[r²SCAN + spin-orbit coupling] monoclinic AuGeAs in C2, No. 5 (remark: The undoped crystal's own electrons and holes change the coefficient by 10 μV/K or more up to 10¹⁹ per cm³ at 600 K and up to 10²⁰ at 900 K, and the second set's often at heavier doping and lower temperature too. Those values hang on the gap, and on giving electrons and holes the same relaxation time. r2SCAN usually makes a gap too narrow. HSE06 gives these bands a gap of 0.46 eV): Seebeck coefficient along the maximum-conductivity direction at zero doping and T = 300 K = 129 uV/K, Seebeck coefficient along the maximum-conductivity direction at zero doping and T = 600 K = 114 uV/K, Seebeck coefficient along the maximum-conductivity direction at zero doping and T = 900 K = 88 uV/K, thermopower S at 300 K (undoped, direction of second-highest electrical conductivity) = -359 uV/K, thermopower S at 600 K (undoped, direction of second-highest electrical conductivity) = -170 uV/K, thermopower S at 900 K (undoped, direction of second-highest electrical conductivity) = -75 uV/K
[r²SCAN + spin-orbit coupling] monoclinic SnCdCu2Se3S in Cm, No. 8 (remark: The undoped crystal's own electrons and holes change the coefficient by 10 μV/K or more up to 10¹⁹ per cm³ at 300 K, up to 10²⁰ at 600 K and up to 10²⁰ at 900 K, and the second set's often at heavier doping and lower temperature too. Those values, of which some even have their sign reversed, hang on the gap, and on giving electrons and holes the same relaxation time. r2SCAN usually makes a gap too narrow. HSE06 gives these bands a gap of 0.71 eV): Seebeck coefficient along the maximum-conductivity direction at zero doping and T = 300 K = -104 uV/K, Seebeck coefficient along the maximum-conductivity direction at zero doping and T = 600 K = -78 uV/K, Seebeck coefficient along the maximum-conductivity direction at zero doping and T = 900 K = -69 uV/K, thermopower S at 300 K (undoped, direction of second-highest electrical conductivity) = -86 uV/K, thermopower S at 600 K (undoped, direction of second-highest electrical conductivity) = -52 uV/K, thermopower S at 900 K (undoped, direction of second-highest electrical conductivity) = -39 uV/K
[r²SCAN + spin-orbit coupling] tetragonal NbAs in I41md, No. 109 (remark: The undoped crystal's own electrons and holes change the coefficient by 10 μV/K or more up to 10²⁰ per cm³ at 300 K, up to 10²⁰ at 600 K and up to 10²¹ at 900 K, and the second set's often at heavier doping and lower temperature too. Those values, of which some even have their sign reversed, hang on the overlap, and on giving electrons and holes the same relaxation time. r2SCAN can close a real gap. HSE06 gives these bands no gap): intrinsic S at 300 K = -15 uV/K, intrinsic S at 600 K = -9 uV/K, intrinsic S at 900 K = -10 uV/K
[HSE06 + spin-orbit coupling] TlZr2C MAX phase: intrinsic S at 600 K = 10 uV/K, intrinsic S at 900 K = 13 uV/K
[r²SCAN + spin-orbit coupling] orthorhombic PdBa in Cmcm, No. 63 (remark: The undoped crystal's own electrons and holes change the coefficient by 10 μV/K or more up to 10²⁰ per cm³ at 300 K, up to 10²¹ at 600 K and up to 10²¹ at 900 K, and the second set's often at heavier doping and lower temperature too. Those values hang on the overlap, and on giving electrons and holes the same relaxation time): Seebeck tensor component S_cc at 300 K without doping = 59 uV/K, Seebeck tensor component S_cc at 600 K without doping = 63 uV/K, Seebeck tensor component S_cc at 900 K without doping = 48 uV/K
[HSE06 hybrid DFT] half-Heusler NiErSb: intrinsic S at 300 K = 228 uV/K, intrinsic S at 600 K = 101 uV/K, intrinsic S at 900 K = 56 uV/K
[r²SCAN + spin-orbit coupling] ZnScRhO4 in Imma (remark: The undoped crystal's own electrons and holes change the coefficient by 10 μV/K or more up to 10¹⁸ per cm³ at 900 K, and the second set's often at heavier doping and lower temperature too. Those values hang on the gap, and on giving electrons and holes the same relaxation time. r2SCAN usually makes a gap too narrow. HSE06 gives these bands a gap of 2.66 eV): intrinsic S at 600 K = -590 uV/K, intrinsic S at 900 K = -435 uV/K
[r²SCAN + spin-orbit coupling] tetragonal PdSe in P42/m, No. 84 (remark: The undoped crystal's own electrons and holes change the coefficient by 10 μV/K or more up to 10²⁰ per cm³ at 300 K, up to 10²¹ at 600 K and up to 10²¹ at 900 K, and the second set's often at heavier doping and lower temperature too. Those values, of which some even have their sign reversed, hang on the overlap, and on giving electrons and holes the same relaxation time. r2SCAN can close a real gap. HSE06 gives these bands a gap of 0.29 eV): intrinsic S at 300 K = 10 uV/K, intrinsic S at 600 K = -8 uV/K, intrinsic S at 900 K = -38 uV/K
[r²SCAN + spin-orbit coupling] monoclinic PdHg2Tl2Cl8 in C2/m, No. 12 (remark: The holes are so heavy that they may hop rather than move in bands, which the calculation assumes): intrinsic S at 900 K = -763 uV/K
[r²SCAN + spin-orbit coupling] monoclinic CoGeS in P21/c, No. 14 (remark: The undoped crystal's own electrons and holes change the coefficient by 10 μV/K or more up to 10¹⁸ per cm³ at 300 K, up to 10²⁰ at 600 K and up to 10²⁰ at 900 K, and the second set's often at heavier doping and lower temperature too. Those values hang on the gap, and on giving electrons and holes the same relaxation time. r2SCAN usually makes a gap too narrow. HSE06 gives these bands a gap of 0.39 eV): intrinsic thermopower along the third most conductive direction at 300 K = 66 uV/K, intrinsic thermopower along the third most conductive direction at 600 K = 65 uV/K, intrinsic thermopower along the third most conductive direction at 900 K = 117 uV/K
[r²SCAN + spin-orbit coupling] orthorhombic PdZrSi in Pnma, No. 62 (remark: The undoped crystal's own electrons and holes change the coefficient by 10 μV/K or more up to 10²¹ per cm³ at 300 K, up to 10²¹ at 600 K and up to 10²¹ at 900 K, and the second set's often at heavier doping and lower temperature too. Those values, of which some even have their sign reversed, hang on the overlap, and on giving electrons and holes the same relaxation time. HSE06 gives these bands no gap): thermoelectric power of the undoped crystal parallel to the a axis at 300 K = 25 uV/K, thermoelectric power of the undoped crystal parallel to the a axis at 600 K = 47 uV/K, thermoelectric power of the undoped crystal parallel to the a axis at 900 K = 35 uV/K, intrinsic b-axis thermopower at 300 K = -22 uV/K, intrinsic b-axis thermopower at 600 K = -29 uV/K, intrinsic b-axis thermopower at 900 K = -26 uV/K
[r²SCAN + spin-orbit coupling] AgCuHgSnTe4 in I-4 (remark: The undoped crystal's own electrons and holes change the coefficient by 10 μV/K or more up to 10²⁰ per cm³ at 300 K, up to 10²⁰ at 600 K and up to 10²⁰ at 900 K, and the second set's often at heavier doping and lower temperature too. Those values, of which some even have their sign reversed, hang on the overlap, and on giving electrons and holes the same relaxation time. r2SCAN can close a real gap. HSE06 gives these bands a gap of 0.11 eV): intrinsic S at 300 K = -12 uV/K, intrinsic S at 600 K = -27 uV/K, intrinsic S at 900 K = -32 uV/K